First-principles data

maricite NiNaPO4
functional: r2SCAN+U
closest P–O contact distance: 1.53 Å
closest Ni–O contact distance: 1.98 Å
closest Na–O contact distance: 2.24 Å